{"compound": "Fr2CeI4Br2", "space_group": "#12", "method": "r2SCAN+rVV10", "formation energy [eV/atom]": -1.7}
{"compound": "VCl2", "space_group": "P-31c", "method": "r2SCAN+U+rVV10", "density [g/cm³]": 3.17, "energy above competing phases [meV/atom]": 46, "measured": "VCl2 (P-3m1): density = 3.09 g/cm³ (293 K)"}